crystal; symmetry; system; functional; energy of cleavage [J/m^2]
ScSbSe2Te; Cm, #8; 2D sheet, 1L; HSE06+D3; 0.26
V2CS2; P-3m1, #164; 2D sheet, 2 ML; DFT-LDA; 0.28
Sn2PtS6; R-3, #148; 2D sheet, 1L; HSE06+D3; 0.23
NbMoS2Se2; C2/m; sheet, 2 layers; rVV10; 0.49